Compound  Symmetry  Theory  Remark  Result
Cd2Zn3S3Se2  R3m, rhombohedral  Stillinger-Weber (force field)  -  volume of the conventional unit cell (hexagonal axes) 685.6 Å³; number of formula units Z 3
Zr4Si2CN  P-3m1, trigonal  MACE-MPA-0 (machine-learned potential)  -  volume of the conventional unit cell 127.3 Å³; number of atoms in the cell 8
nickel tin antimonide Ni3Sn3Sb  Cm, monoclinic  vdW-DF2  -  cell volume 297.7 Å³; number of formula units Z 2
lanthanum silver silicide LaAg4Si2  P2/m, monoclinic  r2SCAN  -  volume of the conventional unit cell (Z = 1) 133.6 Å³; volume per atom 19.09 Å³
MnRu2Ge  Fm-3m  PET-OMat-S (machine-learned potential)  not the ground state  volume of the conventional unit cell 216.1 Å³; number of formula units Z 4; volume per atom 13.51 Å³
pyrite-type SnO2  Pa-3  rigid-ion Morse (force field)  -  volume of the conventional unit cell (12 atoms) 133.3 Å³; volume per atom 11.11 Å³
strontium magnesium gold telluride Sr3Mg2Au2Te2  R-3m, rhombohedral  r2SCAN+rVV10  -  volume of the unit cell (hexagonal axes) 831.3 Å³; number of formula units Z 3; volume per atom 30.79 Å³
Mg-Hf-Ru-Pt compound MgHfRuPt  F-43m, cubic  BEEF-vdW  -  volume of the unit cell 265.9 Å³; number of atoms in the cell 16
hafnium zirconium germanide Hf2ZrGe2  P4/mbm, tetragonal  r2SCAN+SOC  -  volume of the unit cell 189.7 Å³; number of formula units Z 2
BaAg2Zn  R-3m  r2SCAN  -  cell volume (hexagonal axes, 12 atoms) 316.3 Å³; volume per atom 26.36 Å³
Hg2MgSTe2  I-4m2  HSE06  -  unit-cell volume (12 atoms) 378.2 Å³; volume per atom 31.52 Å³
NdCoAsO  P4/nmm, tetragonal  r2SCAN  -  volume of the conventional unit cell (Z = 2) 132.4 Å³
CH3SiNO  Pnma, orthorhombic  r2SCAN+D3(BJ)  doubtful  unit-cell volume 340.1 Å³; number of atoms in the cell 28
rubidium potassium iodide Rb5KI6  C2/m, monoclinic  r2SCAN+rVV10  -  unit cell volume 1145 Å³; number of formula units Z 2
AlBP2  P3m1, trigonal  LDA  -  unit cell volume (Z = 1) 61.91 Å³
potassium fluoride (KF)  Fm-3m, cubic  MS2  -  unit cell volume 152.6 Å³; number of atoms in the cell 8
K-Sr-Sn-Bi compound K4Sr12Sn7Bi12  P-43n, cubic  r2SCAN+rVV10  -  unit cell volume (70 atoms) 2708 Å³; volume per atom 38.68 Å³
silver aluminum gallium oxide Ag3Al2GaO6  C2/m, monoclinic  MACE-MPA-0 (machine-learned potential)  -  conventional cell volume 284.3 Å³; number of formula units Z 2
wolframite-type magnesium tungsten oxide  P2/c, monoclinic  PBEsol  -  unit-cell volume 131.2 Å³; number of atoms in the cell 12; volume per atom 10.94 Å³
Sr5Ag  P4/mmm  LDA  -  unit cell volume 236.1 Å³; number of atoms in the cell 6; volume per atom 39.35 Å³
Ti-V-Cu compound TiV2Cu  P4mm, tetragonal  PET-OMat-S (machine-learned potential)  -  unit cell volume 55.97 Å³; number of formula units Z 1
Ba2SrRuSb2O6  P-3m1  MACE-MPA-0 (machine-learned potential)  -  unit cell volume 209.1 Å³; number of formula units Z 1
Ta-Nb-V compound Ta2Nb3V  R-3m, rhombohedral  PET-OMat-S (machine-learned potential)  -  unit cell volume (hexagonal axes, 18 atoms) 324.1 Å³; volume per atom 18.01 Å³
Na21CaZr12O35(NO2)  Cm  HSE06  -  cell volume V (144 atoms) 1845 Å³